First-principles data

With DFT-r2SCAN, we obtain for ZnGaAsS (space group Pmn21) a hydrogenic donor binding energy of 13.9 meV, a donor Bohr radius of 47.1 angstrom and an effective static dielectric constant seen by a point charge of 11.0.